Task: estimate the r²SCAN result for Ba₅FO₁₅Re₃ (P6₃cm, no. 185).
Answer: G 23.7 GPa, Young's modulus of elasticity 63.2 GPa, ν 0.33, ρ 6.21 g/cm³, B 61.1 GPa and universal anisotropy index A^U 0.14

Task: estimate the r²SCAN result for Ca2CdN2 (I4/mmm).
Answer: G 47 GPa and Young's modulus of elasticity 118 GPa

Q: What does r²SCAN give for BPd₅ (P2₁/c, no. 14)?
A: The G is 43.7 GPa, the Young's modulus of elasticity is 121 GPa, the ν is 0.38, the ρ is 10.9 g/cm³, the B is 173 GPa and the universal anisotropy index A^U is 0.07.

Q: What does r²SCAN give for AsYZr (I4/mmm, no. 139)?
A: The G is 53.6 GPa, the Young's modulus of elasticity is 135 GPa, the ν is 0.26, the ρ is 6.36 g/cm³, the B is 92.4 GPa and the universal anisotropy index A^U is 0.60.

Q: What does r²SCAN give for MgPdTb (P6̄2m, no. 189)?
A: The G is 18 GPa and the Young's modulus of elasticity is 49 GPa.

Task: estimate the r²SCAN result for Sc4AgInAl2 (R-3m).
Answer: G 34.4 GPa, Young's modulus of elasticity 90.4 GPa, ν 0.31, ρ 4.65 g/cm³, B 81.1 GPa and universal anisotropy index A^U 6.0

Q: What does r²SCAN give for Mn2Be (I4/mcm)?
A: The G is 98 GPa and the Young's modulus of elasticity is 217 GPa.

Task: estimate the r2SCAN+rVV10 result for Te₄TlY (P4/mcc, no. 124).
Answer: G 24 GPa and Young's modulus of elasticity 59 GPa

Task: estimate the r2SCAN+U result for F₇K₂Mn₂Rb (I4/mmm, no. 139).
Answer: G 25.3 GPa, Young's modulus of elasticity 65.8 GPa, ν 0.30, ρ 3.52 g/cm³, B 55.3 GPa and universal anisotropy index A^U 0.32

Q: What does r²SCAN give for Pt₂Sb₃Sn (Pm, no. 6)?
A: The G is 51.2 GPa, the Young's modulus of elasticity is 133 GPa, the ν is 0.30, the ρ is 10.2 g/cm³, the B is 109 GPa and the universal anisotropy index A^U is 1.2.

Task: estimate the r2SCAN+rVV10 result for AlBaInTe₄ (P4/nbm, no. 125).
Answer: G 14 GPa and Young's modulus of elasticity 35 GPa

Task: estimate the r²SCAN result for B₂Na₄O₅ (C2/c, no. 15).
Answer: G 28.5 GPa, Young's modulus of elasticity 73.5 GPa, ν 0.29, ρ 2.61 g/cm³, B 52.2 GPa and universal anisotropy index A^U 1.1

Task: estimate the r²SCAN result for Hf₄N (Pm3̄m, no. 221).
Answer: G 86 GPa and Young's modulus of elasticity 218 GPa

Q: What does r2SCAN+rVV10 give for PSr₃ (R3̄m, no. 166)?
A: The G is 6.0 GPa, the Young's modulus of elasticity is 16.1 GPa, the ν is 0.34, the ρ is 2.66 g/cm³, the B is 16.3 GPa and the universal anisotropy index A^U is 9.0.

Q: What does r2SCAN+rVV10 give for NiPS₃ (nickel thiophosphate) (R3̄, no. 148)?
A: The G is 24.3 GPa, the Young's modulus of elasticity is 60.6 GPa, the ν is 0.25, the ρ is 3.33 g/cm³, the B is 28.4 GPa and the universal anisotropy index A^U is 7.9.

Task: estimate the r²SCAN result for B₄MnY (Pbam, no. 55).
Answer: G 193 GPa and Young's modulus of elasticity 432 GPa

Task: estimate the r²SCAN result for RbCrIO6 (C2).
Answer: G 23.1 GPa, Young's modulus of elasticity 61.3 GPa, ν 0.32, ρ 4.20 g/cm³, B 45.4 GPa and universal anisotropy index A^U 3.7

Q: What does r²SCAN give for Au₄Pd₃Pt (I4/mmm, no. 139)?
A: The G is 41.9 GPa, the Young's modulus of elasticity is 117 GPa, the ν is 0.39, the ρ is 16.7 g/cm³, the B is 179 GPa and the universal anisotropy index A^U is 1.0.

Task: estimate the r²SCAN result for Au₄BiInSb₂ (I4/mmm, no. 139).
Answer: G 20.8 GPa, Young's modulus of elasticity 57.7 GPa, ν 0.39, ρ 11.9 g/cm³, B 84.4 GPa and universal anisotropy index A^U 8.3

Q: What does r²SCAN give for C₂NNbTa₂ (P6₃/mmc, no. 194)?
A: The G is 213 GPa and the Young's modulus of elasticity is 527 GPa.

Task: estimate the r²SCAN result for CoGaRuZr (F4̄3m, no. 216).
Answer: G 94.5 GPa, Young's modulus of elasticity 238 GPa, ν 0.26, ρ 9.15 g/cm³, B 166 GPa and universal anisotropy index A^U 0.01

Q: What does r²SCAN give for Ag₃CuF₇ (Cm, no. 8)?
A: The G is 16.0 GPa, the Young's modulus of elasticity is 44.4 GPa, the ν is 0.38, the ρ is 5.82 g/cm³ and the B is 59.3 GPa.

Q: What does r²SCAN give for Ge₂MnZr₆ (P6̄2m, no. 189)?
A: The G is 56.1 GPa, the Young's modulus of elasticity is 144 GPa, the ν is 0.28, the ρ is 6.84 g/cm³, the B is 108 GPa and the universal anisotropy index A^U is 0.48.

Task: estimate the r²SCAN result for Hg₁₁K₃ (Immm, no. 71).
Answer: G 4.1 GPa, Young's modulus of elasticity 11.3 GPa, ν 0.39, ρ 9.36 g/cm³, B 16.7 GPa and universal anisotropy index A^U 2.8
As measured, it has a density of 10.13 g/cm³ (α-La3Al11 type, X-ray density from lattice parameters).

Q: What does r²SCAN give for ScSrZn₁₇ (R3m, no. 160)?
A: The G is 52.0 GPa, the Young's modulus of elasticity is 130 GPa, the ν is 0.25, the ρ is 6.95 g/cm³, the B is 85.9 GPa and the universal anisotropy index A^U is 0.06.

Q: What does r²SCAN give for GePdSr (P2₁/c, no. 14)?
A: The G is 23.6 GPa, the Young's modulus of elasticity is 61.5 GPa, the ν is 0.30, the ρ is 6.27 g/cm³, the B is 51.2 GPa and the universal anisotropy index A^U is 0.70.

Q: What does r2SCAN+rVV10 give for Ba₄OSb₂ (P2₁/m, no. 11)?
A: The G is 14.8 GPa, the Young's modulus of elasticity is 36.9 GPa, the ν is 0.24, the ρ is 5.10 g/cm³, the B is 21.7 GPa and the universal anisotropy index A^U is 2.1.

Task: estimate the r²SCAN result for half-Heusler GaLiSi.
Answer: G 55.6 GPa, Young's modulus of elasticity 130 GPa, ν 0.17, ρ 3.51 g/cm³, B 66.2 GPa and universal anisotropy index A^U 0.16

Q: What does r2SCAN+rVV10 give for ilmenite-type zinc metatitanate?
A: The G is 66 GPa and the Young's modulus of elasticity is 179 GPa.

Q: What does r2SCAN+rVV10 give for Ba₂Bi₂Ca₂S (I4/mmm, no. 139)?
A: The G is 24.7 GPa, the Young's modulus of elasticity is 60.5 GPa, the ν is 0.22, the ρ is 5.31 g/cm³, the B is 36.5 GPa and the universal anisotropy index A^U is 0.70.

Q: What does r2SCAN+U give for CaCrLaO₆V (Pc, no. 7)?
A: The G is 97 GPa and the Young's modulus of elasticity is 249 GPa.

Q: What does r²SCAN give for CaMg₁₄Y (P6̄m2, no. 187)?
A: The G is 9.1 GPa, the Young's modulus of elasticity is 25.3 GPa, the ν is 0.39, the ρ is 1.98 g/cm³, the B is 36.9 GPa and the universal anisotropy index A^U is 16.